- delafossite AgAlO2 in R-3m, holes in the valence band: PBEsol on HSE06 bands (remark: The mobility isn't shown to be converged with the carriers' mesh of wavevectors; The power factor isn't converged with the carriers' mesh of wavevectors) drift mobility at 300 K 25 cm²/(V s), weighted mobility at 300 K 670 cm²/(V s), diffusion coefficient at 300 K 0.65 cm²/s, momentum relaxation time at 300 K 18 fs, conductivity mass at 300 K 1.3 m_e, density of states mass of all valleys at 300 K 9.0 m_e
- Li2TaNbO6 in R3, holes in the valence band: PBEsol on HSE06 bands with spin–orbit coupling (remark: The conductivity mass isn't shown to be converged with the carriers' mesh of wavevectors; Along at least one direction, the mobility isn't converged) drift mobility at 300 K (c) 5.0 cm²/(V s)